Calculated properties

Calculations on Cu₂RhMg (I4/mmm) with r²SCAN yield a conventional cell volume (Z = 2) of 107.0 Å³.
With r²SCAN, we obtain for MgZr6CdAl2 (Cmmm) a conventional cell volume of 422.0 Å³, a number of formula units Z of 2 and a volume per atom of 21.10 Å³.
Calculations on Sn₃In (I4̄2d) with rVV10 yield a conventional cell volume of 470.7 Å³ and a number of atoms in the cell of 16.
With GGA-PBE, we obtain for Al₂NiRh (P4/mmm) a conventional cell volume of 51.42 Å³, a number of atoms in the cell of 4 and a volume per atom of 12.85 Å³.
Calculations on zeta-Ta4C3 (R-3m) with r²SCAN yield a conventional cell volume (hexagonal axes, 21 atoms) of 257.7 Å³.
With GGA-PBEsol, we obtain for magnesium (Im3̄m) a conventional cell volume (2 atoms) of 44.87 Å³.
Calculations on B2 RuZr (Pm-3m) with WC yield a conventional cell volume (Z = 1) of 34.06 Å³.
Calculations on Al₆Ti₂Ta (C222) with PET-MAD-S 1.6 (machine-learned potential) yield a conventional cell volume of 295.8 Å³, a number of formula units Z of 2 and a volume per atom of 16.43 Å³.